First-principles data

compound	space group	theory	smallest first-neighbour distance of silicon [Å]	longest Si bond length in the first coordination shell [Å]
Zr2Ti2Hf3Si5	C2	r²SCAN	2.667	3.637
SnGe4Si7	Cm	r²SCAN	2.335	2.539